First-principles data

## ZrNbMn4 (space group R3m)
DFT (r2SCAN) results
cohesive energy: 4.23 eV/atom
states at Fermi level: 0.68 per eV per atom
unenhanced Sommerfeld coefficient: 9.60 mJ/(mol K²)
density: 7.10 g/cm³